DFT results

DFT (r2SCAN) run on AlB2-type chromium diboride (CrB2) (P6/mmm) finished: energy above the convex hull = 0.0 meV per atom, crystal binding energy relative to isolated atoms = 5.64 eV atom⁻¹, DOS at the Fermi level = 0.37 per eV per atom, unrenormalized Sommerfeld coefficient γ_0 = 2.58 mJ/(mol K²), density = 5.21 g/cm^3; vs experiment: Sommerfeld coefficient 13.59 mJ/(mol K²), density 5.2 g/cm³ (theoretical density)
DFT (r2SCAN) run on orthorhombic La₄AgAu₃ (Pmm2) finished: energy above the convex hull = 2 meV per atom, crystal binding energy relative to isolated atoms = 4.35 eV atom⁻¹, DOS at the Fermi level = 0.64 per eV per atom, unrenormalized Sommerfeld coefficient γ_0 = 12.08 mJ/(mol K²), density = 9.31 g/cm^3, heat of formation with spin-orbit effects included = -0.763 eV atom⁻¹
DFT (r2SCAN) run on orthorhombic Ti₄Pd₃Cu₄ (Immm) finished: energy above the convex hull = 53 meV per atom, crystal binding energy relative to isolated atoms = 4.58 eV atom⁻¹, DOS at the Fermi level = 0.63 per eV per atom, unrenormalized Sommerfeld coefficient γ_0 = 16.2 mJ/(mol K²), density = 8.17 g/cm^3
DFT (r2SCAN) run on full-Heusler Ru₂TaGa finished: energy above the convex hull = 0.0 meV per atom, crystal binding energy relative to isolated atoms = 6.50 eV atom⁻¹, DOS at the Fermi level = 0.016 per eV per atom, unrenormalized Sommerfeld coefficient γ_0 = 0.16 mJ/(mol K²), density = 12.93 g/cm^3, heat of formation with spin-orbit effects included = -0.658 eV atom⁻¹
DFT (r2SCAN) run on orthorhombic VMo₃Cr₄ (Pmmm) finished: energy above the convex hull = 160 meV per atom, crystal binding energy relative to isolated atoms = 4.33 eV atom⁻¹, DOS at the Fermi level = 0.40 per eV per atom, unrenormalized Sommerfeld coefficient γ_0 = 7.52 mJ/(mol K²), density = 8.44 g/cm^3
DFT (r2SCAN) run on tetragonal VIr₃Al₂ (P4/mmm) finished: energy above the convex hull = 16 meV per atom, crystal binding energy relative to isolated atoms = 6.42 eV atom⁻¹, DOS at the Fermi level = 0.28 per eV per atom, unrenormalized Sommerfeld coefficient γ_0 = 3.96 mJ/(mol K²), density = 13.91 g/cm^3, heat of formation with spin-orbit effects included = -0.857 eV atom⁻¹
DFT (r2SCAN) run on trigonal SrGaGe (P3m1) finished: energy above the convex hull = 13 meV per atom, crystal binding energy relative to isolated atoms = 3.46 eV atom⁻¹, DOS at the Fermi level = 0.38 per eV per atom, unrenormalized Sommerfeld coefficient γ_0 = 2.67 mJ/(mol K²), density = 5.10 g/cm^3
DFT (r2SCAN) run on tetragonal NiRu₃Ir₁₂ (P4/mmm) finished: energy above the convex hull = 17 meV per atom, crystal binding energy relative to isolated atoms = 6.84 eV atom⁻¹, DOS at the Fermi level = 0.85 per eV per atom, unrenormalized Sommerfeld coefficient γ_0 = 32.0 mJ/(mol K²), density = 19.94 g/cm^3, heat of formation with spin-orbit effects included = -0.031 eV atom⁻¹
r2SCAN+rVV10 run on MgIn12Bi7 (R-3) finished: energy above the convex hull = 81 meV per atom, crystal binding energy relative to isolated atoms = 2.54 eV atom⁻¹, DOS at the Fermi level = 0.42 per eV per atom, unrenormalized Sommerfeld coefficient γ_0 = 20.0 mJ/(mol K²), density = 8.26 g/cm^3, heat of formation with spin-orbit effects included = 0.025 eV atom⁻¹
DFT (r2SCAN) run on trigonal Y₂Sc₃S₄ (P-3m1) finished: energy above the convex hull = 33 meV per atom, crystal binding energy relative to isolated atoms = 5.49 eV atom⁻¹, DOS at the Fermi level = 0.65 per eV per atom, unrenormalized Sommerfeld coefficient γ_0 = 13.86 mJ/(mol K²), density = 3.99 g/cm^3
DFT (r2SCAN) run on CoRh2IrAl4 (R-3m) finished: energy above the convex hull = 22 meV per atom, crystal binding energy relative to isolated atoms = 5.61 eV atom⁻¹, DOS at the Fermi level = 0.28 per eV per atom, unrenormalized Sommerfeld coefficient γ_0 = 5.28 mJ/(mol K²), density = 9.06 g/cm^3, heat of formation with spin-orbit effects included = -0.960 eV atom⁻¹
DFT (r2SCAN) run on triclinic Hf₆IrN (P-1) finished: energy above the convex hull = 94 meV per atom, crystal binding energy relative to isolated atoms = 7.00 eV atom⁻¹, DOS at the Fermi level = 0.46 per eV per atom, unrenormalized Sommerfeld coefficient γ_0 = 8.72 mJ/(mol K²), density = 14.22 g/cm^3, heat of formation with spin-orbit effects included = -0.742 eV atom⁻¹